First-principles data

Q: What does rev-vdW-DF2 give for orthorhombic Se (space group Pbca, #61)?
A: The ρ is 4.88 g/cm³.
When Se (hexagonal (metallic), P3121) is measured, the density is 4.79 g/cm³.

Q: What does r2SCAN+U give for monoclinic LiGe2VO6 (space group C2/c, #15)?
A: The ρ is 4.61 g/cm³ and the formation energy ΔE_cp relative to the most competing phases is -8 meV per atom.

Task: estimate the GGA-PBEsol result for wurtzite ZnS.
Answer: ρ 4.220 g/cm³, avg. NN distance r_NN 2.317 Å, cell parameter a 3.779 Å, c 6.202 Å and S-site bond length averaged over the 4 nearest neighbours 2.318 Å
In the lab, it shows a density of 4.089 g/cm³ (wurtzite 2H, X-ray density) and a = 3.82, c = 6.238 Å (wurtzite).

Task: estimate the r²SCAN result for orthorhombic V2Mn3Si2 (vanadium manganese silicide) (space group Immm, #71) (without spin polarization).
Answer: ρ 6.28 g/cm³, E_coh 4.20 eV per atom and electronic DOS g(E_F) 0.802 per eV per atom

Q: What does r2SCAN+rVV10 give for orthorhombic LiBePO4 (space group Pnn2, #34)?
A: The ρ is 2.37 g/cm³ and the E_coh is 5.61 eV per atom.

Task: estimate the r²SCAN result for tetragonal CaZnGeO4 (space group I-4, #82).
Answer: ρ 3.86 g/cm³ and E_coh 4.88 eV per atom

Q: What does r2SCAN+rVV10 give for rhombohedral TlTaO3 (thallium tantalum oxide) (space group R3m, #160)?
A: The ρ is 10.85 g/cm³, the formation energy ΔE_cp relative to the most competing phases is 72 meV per atom and the E_coh is 6.29 eV per atom.

Q: What does r2SCAN+U give for rhombohedral CoFe3O6 (cobalt iron oxide) (space group R3, #146)?
A: The ρ is 5.48 g/cm³ and the formation energy ΔE_cp relative to the most competing phases is 42 meV per atom.

Q: What does r²SCAN give for tetragonal V2CoB2 (vanadium cobalt boride) (space group P4/mbm, #127)?
A: The ρ is 6.51 g/cm³, the formation energy ΔE_cp relative to the most competing phases is 42 meV per atom, the E_coh is 5.98 eV per atom and the electronic DOS g(E_F) is 0.36 per eV per atom.

Task: estimate the r²SCAN result for orthorhombic YZr3Si4 (yttrium zirconium silicide) (space group Pmmn, #59).
Answer: ρ 5.31 g/cm³ and E_coh 5.90 eV per atom

Q: What does r²SCAN give for tetragonal Ca-Hf-Pd compound CaHfPd2 (space group P4/mmm, #123)?
A: The ρ is 8.85 g/cm³, the formation energy ΔE_cp relative to the most competing phases is -11 meV per atom, the E_coh is 4.87 eV per atom and the electronic DOS g(E_F) is 0.57 per eV per atom.

Q: What does r²SCAN give for monoclinic NaScTi2O6 (sodium scandium titanium oxide) (space group P2_1/m, #11) (without spin polarization)?
A: The ρ is 4.16 g/cm³ and the E_coh is 6.41 eV per atom.

Task: estimate the r2SCAN+rVV10 result for rhombohedral KHoS2 (potassium holmium sulfide) (space group R-3m, #166).
Answer: ρ 4.43 g/cm³ and formation energy ΔE_cp relative to the most competing phases -215 meV per atom

Task: estimate the r2SCAN+rVV10 result for triclinic KSn(SO4)F (space group P-1, #2).
Answer: ρ 3.58 g/cm³, formation energy ΔE_cp relative to the most competing phases 74 meV per atom and E_coh 4.42 eV per atom

Task: estimate the r²SCAN result for CsTlO2 (space group R-3m).
Answer: ρ 4.95 g/cm³

Task: estimate the r²SCAN result for monoclinic LiBi3O4F2 (space group Cm, #8) (without spin polarization).
Answer: ρ 7.89 g/cm³ and E_coh 3.95 eV per atom

Q: What does r2SCAN+rVV10 give for RbBF4 (space group F-43m)?
A: The ρ is 2.99 g/cm³, the formation energy ΔE_cp relative to the most competing phases is 42 meV per atom and the E_coh is 5.02 eV per atom.

Task: estimate the r²SCAN result for tetragonal AgAlSiSe4 (space group I-4, #82).
Answer: ρ 4.45 g/cm³, formation energy ΔE_cp relative to the most competing phases 10 meV per atom and E_coh 3.67 eV per atom

Q: What does r²SCAN give for rhombohedral Na2MnVBr6 (sodium manganese vanadium bromide) (space group R3, #146)?
A: The ρ is 3.94 g/cm³ and the E_coh is 3.23 eV per atom.

Task: estimate the r²SCAN result for tetragonal Ba4Hf3PoO12 (space group I4/m, #87).
Answer: ρ 8.15 g/cm³, formation energy ΔE_cp relative to the most competing phases 17 meV per atom and E_coh 6.39 eV per atom

Q: What does r²SCAN give for cubic Mg-Rh-Ga compound MgRh2Ga (space group Fm-3m, #225)?
A: The ρ is 8.97 g/cm³, the E_coh is 4.59 eV per atom and the electronic DOS g(E_F) is 0.28 per eV per atom.

Q: What does r²SCAN give for cubic Yb-Pd compound YbPd2 (space group Fd-3m, #227)?
A: The ρ is 11.55 g/cm³, the E_coh is 4.20 eV per atom and the electronic DOS g(E_F) is 1.54 per eV per atom.

Q: What does GGA-PBE give for tetragonal Hf-Ga compound HfGa2 (space group I4_1/amd, #141)?
A: The ρ is 9.97 g/cm³, the formation energy ΔE_cp relative to the most competing phases is -9 meV per atom, the E_coh is 4.34 eV per atom and the electronic DOS g(E_F) is 0.34 per eV per atom.

Task: estimate the r2SCAN+U result for LiCdVO4 (space group Cmcm).
Answer: ρ 4.53 g/cm³ and formation energy ΔE_cp relative to the most competing phases -10 meV per atom